{"formula": "monoclinic Y2MnFeO6 (yttrium manganese iron oxide)", "sg": "P2_1/c, No. 14", "xc": "HSE", "calculated least direct gap [eV]": 2.65}
{"formula": "Cu3NbTe3Se", "sg": "R3m", "xc": "HSE", "calculated least direct gap [eV]": 2.13, "calculated band gap with spin-orbit coupling [eV]": 1.40, "calculated least direct gap with spin-orbit coupling [eV]": 2.11}
{"formula": "tetragonal Pd5AgS (palladium silver sulfide)", "sg": "P4/mmm, No. 123", "xc": "HSE", "bulk modulus [GPa]": 149}
{"formula": "rhombohedral HfSnO3 (hafnium tin oxide)", "sg": "R-3, No. 148", "case": "mobile electrons", "xc": "HSE06+SOC", "Seebeck coefficient at 900 K (doping 1e+18 per cm³) [μV/K]": -760, "Seebeck coefficient at 900 K (doping 1e+19 per cm³) [μV/K]": -561, "Seebeck coefficient at 900 K (doping 1e+20 per cm³) [μV/K]": -363, "Seebeck coefficient at 900 K (doping 1e+21 per cm³) [μV/K]": -164}
{"formula": "PbFCl-type neodymium oxychloride", "case": "native neodymium interstitial (Nd_{i}), under the most favorable growth conditions for the defect", "xc": "r²SCAN with HSE06 band edges", "formation energy with Fermi level at valence band top (charge +3) [eV]": -5.69, "formation energy with Fermi level at valence band top (charge +2) [eV]": -2.09, "formation energy with Fermi level at valence band top (charge +1) [eV]": 1.75, "formation energy with Fermi level at valence band top (charge 0) [eV]": 6.63, "formation energy with Fermi level at valence band top (charge -1) [eV]": 11.95, "formation energy with Fermi level at valence band top (charge -2) [eV]": 17.62}
{"formula": "tetragonal Au-In-Sn compound Au6InSn", "sg": "P4/mmm, No. 123", "xc": "r²SCAN", "field gradient Vzz (In) [×10²¹ V/m²]": -0.59, "field gradient's asymmetry (In)": 0.00, "quadrupole coupling size (In) [MHz]": 11.1, "highest NQR line (In) [MHz]": 1.85, "field gradient Vzz (Sn) [×10²¹ V/m²]": 1.90, "field gradient's asymmetry (Sn)": 0.00}
{"formula": "monoclinic Na2AlFeO4 (sodium aluminum iron oxide)", "sg": "P2/m, No. 10", "xc": "r²SCAN", "volume [Å³ per atom]": 9.9}
{"formula": "cubic Nb-Mn compound NbMn2", "sg": "Fd-3m, No. 227", "xc": "r²SCAN", "colour CIELAB (L*)": 80, "colour CIELAB (a*)": 0.00, "colour CIELAB (b*)": 3, "colour CIELAB (C*)": 3}
{"formula": "rhombohedral Pb2ScPaS6 (lead scandium protactinium sulfide)", "sg": "R3, No. 146", "xc": "r²SCAN+rVV10 shifted to the HSE06 gap", "refractive index at 589 nm (across c)": 3.09, "refractive index at 589 nm (along c)": 2.95}
{"formula": "tetragonal Sc-Zr-Pd compound ScZrPd", "sg": "P4mm, No. 99", "xc": "r²SCAN", "states at the Fermi level per eV per atom of its element (Sc 3d)": 0.72, "states at the Fermi level per eV per atom of its element (Zr 4d)": 0.78, "states at the Fermi level per eV per atom of its element (Pd 4d)": 0.20}
{"formula": "TiCrRu4Ir2", "sg": "Cmmm", "xc": "revTPSS", "remark": "doubtful: it includes the strain energy of another functional's geometry", "energy of mixing from TiCrIr6 and TiCrRu6 in the P4/mmm structure [meV/atom]": -30.88}
{"formula": "orthorhombic Ca2Ni3B6 (calcium nickel boride)", "sg": "Cmmm, No. 65", "xc": "r²SCAN", "width of hyperbolic range [eV]": 0.00, "mean interband ε2 from 800 to 2500 nm": 39}
{"formula": "orthorhombic Sr-Pt-In compound Sr3Pt5In6", "sg": "Pmmn, No. 59", "xc": "r²SCAN", "electrons per atom (filled shells, Pt 5d)": 9.2, "band centre from the Fermi level (filled shells, Pt 5d) [eV]": -3.04, "electrons per atom (filled shells, In 5s)": 1.3, "band centre from the Fermi level (filled shells, In 5s) [eV]": -5.78, "electrons per atom (filled shells, In 5p)": 2.2, "band centre from the Fermi level (filled shells, In 5p) [eV]": -3.04}
{"formula": "cobalt disilicide/In2AsP (001) interface", "xc": "r²SCAN", "interface energy [J/m²]": 1.57}
{"formula": "As2SSe2", "sg": "R-3m", "case": "-1.5% biaxial strain in the (0001) plane", "xc": "r²SCAN+D3(BJ)", "lowest optical phonon at the zone centre (negative if imaginary) [cm⁻¹]": 61.45}
{"formula": "In5GaSn4", "sg": "P4/mmm", "xc": "r²SCAN", "formation energy [eV per atom]": 0.13}
{"formula": "tetragonal ZnBeSe2 (zinc beryllium selenide)", "sg": "I-42d, No. 122", "xc": "HSEsol", "electronic permittivity": 5.92, "lowest optical vibration at Γ [cm⁻¹]": 90, "highest vibration at Γ, with the longitudinal shift [cm⁻¹]": 539}
{"formula": "trigonal BaSnTeO6", "sg": "P312, No. 149", "case": "at 600 kelvin", "xc": "r²SCAN", "lattice thermal conductivity within one 100 nm grain (a) [W/(m K)]": 3.3, "lattice thermal conductivity within one 100 nm grain (b) [W/(m K)]": 3.3, "lattice thermal conductivity within one 100 nm grain (c) [W/(m K)]": 1.5}
{"formula": "tetragonal V-Pd-Au compound VPd2Au2", "sg": "I4/mmm, No. 139", "xc": "r²SCAN", "states at the Fermi level [per eV per atom]": 0.71}
{"formula": "HfPbGe2O8", "sg": "C2/m", "xc": "GGA-PBEsol", "remark": "doubtful", "static dielectric constant": 20.4}
{"formula": "orthorhombic magnesium orthoborate (Mg3(BO3)2)", "sg": "Pnnm, No. 58", "case": "oxygen vacancy (V_{O}), Wyck. 8h, x/a = 0.2, y/b = 0.7, z/c = 0.36", "xc": "HSE", "transition level above valence band (+2/0) [eV]": 3.84, "transition level below conduction band (+2/0) [eV]": 3.42, "transition level above valence band (0/-1) [eV]": 6.26, "transition level below conduction band (0/-1) [eV]": 1.00, "transition level above valence band (-1/-2) [eV]": 6.36, "transition level below conduction band (-1/-2) [eV]": 0.91}
{"formula": "monoclinic K2MgZn2Se4 (potassium magnesium zinc selenide)", "sg": "C2/m, No. 12", "xc": "r²SCAN+rVV10", "electron density of states mass [m_e]": 0.23, "effective density of conduction states at 300 K [per cm³]": 2.8e+18, "distance to the next conduction band [eV]": 0.61, "hole mass [m_e]": 1.1, "hole density of states mass [m_e]": 4.0, "effective density of valence states at 300 K [per cm³]": 2e+20}
{"formula": "Pb on GaP(001)", "xc": "r²SCAN with HSE06 band edges", "remark": "this method failed a lab check: a barrier's change between two contacts on one III–V crystal; this method failed a lab check: a barrier's change between two nitrides or other such compounds on Si or Ge", "electron barrier [eV]": 1.61, "hole barrier [eV]": 0.63}
{"formula": "cubic Sc-Ni-Ga compound Sc4NiGa12", "sg": "Im-3m, No. 229", "xc": "r²SCAN", "unscreened plasma energy of free electrons [eV]": 3.39, "lowest plasmon [eV]": 14.69, "plasmonic quality −ε1/ε2 at 633 nm": 0.15, "sunlight absorbed by an opaque piece [%]": 34, "daylight through a 10 nm film [%]": 16, "mean interband ε2 from 800 to 2500 nm": 60}
{"formula": "orthorhombic Y-Rh-Ag compound Y6Rh2Ag", "sg": "Immm, No. 71", "xc": "r²SCAN", "magnetisation [T]": 0.035, "spin polarisation at Fermi level [%]": -5}
{"formula": "cubic Mn-Co compound Mn5Co24", "sg": "I-43m, No. 217", "xc": "r²SCAN", "mean Bader charge (Mn) [e]": 0.62, "mean Bader charge (Co) [e]": -0.13}
{"formula": "tetragonal AgCuHgSiSe4", "sg": "I-4, No. 82", "case": "holes in the valence band", "xc": "HSE06+SOC", "highest power factor over relaxation time (300 K) [×10¹⁰ W/(m K² s)]": 18, "highest power factor over relaxation time (600 K) [×10¹⁰ W/(m K² s)]": 53, "highest power factor over relaxation time (900 K) [×10¹⁰ W/(m K² s)]": 79}
{"formula": "rhombohedral ordered CdTe0.25S0.75", "sg": "R3m, No. 160", "xc": "r²SCAN+rVV10", "rms displacement along one axis at 0 K (Cd) [Å]": 0.048, "rms displacement along one axis at 0 K (Te) [Å]": 0.044, "rms displacement along one axis at 0 K (S) [Å]": 0.054}
{"formula": "cubic Sc-Pd-Ag-Ga compound ScPdAgGa", "sg": "F-43m, No. 216", "xc": "r²SCAN", "reflectance (450 nm) [%]": 35, "reflectance (550 nm) [%]": 40, "reflectance (633 nm) [%]": 62, "reflectance (650 nm) [%]": 65}
{"formula": "tetragonal Hf-Zr-Rh-Zn compound HfZrRhZn", "sg": "P4mm, No. 99", "xc": "r²SCAN", "absorption of a small sphere in water (400 to 700 nm) [μm²/μm³]": 17, "absorption of a small sphere in water (700 to 1350 nm) [μm²/μm³]": 5.4}
{"formula": "P4/nmm NdSF (001)/P2_1/c lanthanum disilicate (001) heterojunction", "xc": "r²SCAN+rVV10 with HSE06 band edges", "remark": "4f levels left out", "valence offset (film less substrate) [eV]": 1.45, "conduction offset (film less substrate) [eV]": -3.44}
{"formula": "tetragonal PbZr3O8 (lead zirconium oxide)", "sg": "I-42m, No. 121", "xc": "r²SCAN", "bulk over shear modulus": 3.82, "longitudinal sound speed [km/s]": 5.79, "transverse sound speed [km/s]": 2.55, "mean sound speed [km/s]": 2.88, "Debye temperature [K]": 377, "minimum lattice thermal conductivity [W/(m K)]": 1.2}